Simulation summary

Within PBE+U, trigonal LaCrTeO₆ (P3̄1c, trigonal) (remark: other calculations of this phase find no net moment) is found to have a total spin moment of 3.00 μB/formula unit.
orthorhombic Ta₂Mo₂SiB₆ (Cmmm, orthorhombic) was studied in r²SCAN, where its total spin moment equals 0.00 μB/formula unit.
Within r²SCAN, tetragonal Na₅NiO₂S (P4/mmm, tetragonal) is found to have a total spin moment of 0.00 μB/formula unit.
orthorhombic TiMo₂N₄ (Pnnm, orthorhombic) was studied in r²SCAN, where its total spin moment equals 0.00 μB/formula unit.
Within r²SCAN, hexagonal SrScZrN₃ (P6₃mc, hexagonal) is found to have a total spin moment of 0.00 μB/formula unit.
orthorhombic YLu₂Fe₃O₉ (Cmc2₁, orthorhombic) was studied in PBE+U, where its total spin moment equals 0.00 μB/formula unit.
tetragonal CuMnOSe (P4/nmm, tetragonal) was studied in r²SCAN, where its total spin moment equals 0.00 μB/formula unit.
Within r2SCAN+U, tetragonal Ba₂VO₄ (I4/mmm, tetragonal) is found to have a total spin moment of 0.00 μB/formula unit.
Within r2SCAN+rVV10, ZrBBi (P-3m1) is found to have a total spin moment of 0.00 μB/formula unit.
Within r2SCAN+rVV10, alpha-RbN3 (I4/mcm) is found to have a total spin moment of 0.00 μB/formula unit.
Within r²SCAN, hexagonal Rb₂TiSi₃O₉ (P6₃/m, hexagonal) is found to have a total spin moment of 0.00 μB/formula unit.
rhombohedral BaSrNI (R3̄m, rhombohedral) was studied in r2SCAN+rVV10, where its total spin moment equals 0.00 μB/formula unit.
Within HSE, NaLiP2O6 (C2) is found to have a total spin moment of 0.00 μB/formula unit.
tetragonal EuReSbBi (I4/mmm, tetragonal) was studied in GGA-PBEsol (remark: another spin order may be lower), where its total spin moment equals 6.67 μB/formula unit.
Within HSE, Hf5Mn4Cu (P4/mmm) (remark: doubtful: the run may have ended in a false, metastable or unconverged electronic or spin state; other calculations of this phase find no net moment) is found to have a total spin moment of 6.70 μB/formula unit.
perovskite LaZrO₂N was studied in r²SCAN, where its total spin moment equals 0.00 μB/formula unit.
D022 VPd₃ was studied in GGA-PBEsol (remark: not the ground state), where its total spin moment equals 0.36 μB/formula unit.
rhombohedral Zr₆ON (R32, rhombohedral) was studied in GGA-PBEsol, where its total spin moment equals 0.00 μB/formula unit.
monoclinic Fe₂As₃Te (Pm, monoclinic) was studied in r²SCAN, where its total spin moment equals 0.05 μB/formula unit.
tetragonal TiTaMg₂ (P4/mmm, tetragonal) was studied in GGA-PBEsol (remark: another spin order may be lower), where its total spin moment equals 0.85 μB/formula unit.
triclinic Na₂Al₂Ti₂O₇ (P1, triclinic) was studied in r2SCAN+U, where its total spin moment equals 2.00 μB/formula unit.
orthorhombic Fe₂Ni (Immm, orthorhombic) was studied in v2-sregTM, where its total spin moment equals 5.93 μB/formula unit.
Within r2SCAN+rVV10, Cu2GeSeS2 (Imm2) is found to have a total spin moment of 0.00 μB/formula unit.
rhombohedral NaCaCl₃ (R3̄, rhombohedral) was studied in r²SCAN, where its total spin moment equals 0.00 μB/formula unit.
Within r2SCAN+rVV10, tetragonal Ag₂VSe₄ (P4̄2m, tetragonal) is found to have a total spin moment of 0.00 μB/formula unit.
BaSrCaFeO5 (Imm2) was studied in OFR2 (remark: doubtful: the k-mesh, or the interpolation on it, may be too coarse; another spin order may be lower), where its total spin moment equals 2.75 μB/formula unit.
triclinic CuHfVO₅ (P1̄, triclinic) was studied in r²SCAN, where its total spin moment equals 0.00 μB/formula unit.
Within GGA-PBEsol, Co4Ga3Ge (R3) is found to have a total spin moment of 1.94 μB/formula unit.
Within r²SCAN, triclinic Li₃NiMoO₅ (P1̄, triclinic) (remark: the magnetic order is undecided) is found to have a total spin moment of 2.0 μB/formula unit.
Within vdW-DF-cx, Fe3Al2Si3O12 (Ia-3d) (remark: in its own antiferromagnetic order) is found to have a total spin moment of 0.00 μB/formula unit.
PH2Cl (P21/c) was studied in r2SCAN+D4, where its total spin moment equals 0.00 μB/formula unit.
MoFe2Al (Fm-3m) was studied in GGA-PBEsol (remark: not the ground state), where its total spin moment equals 0.78 μB/formula unit.